DFT results

- ZnMgLi2H6 (space group R3): r²SCANh unit cell volume (hexagonal axes) 265.1 Å³, number of atoms in the cell 30
- ZrSi2S6 (space group P21/c): r²SCAN+rVV10 unit cell volume 831.2 Å³, number of atoms in the cell 36
- In2Li2SiSe6 (space group Cc): PBE+D3 unit cell volume 1078 Å³, number of atoms in the cell 44, volume per atom 24.50 Å³
- Ta7Mo (space group R-3m): r2SCAN unit cell volume (hexagonal axes, Z = 3) 425.8 Å³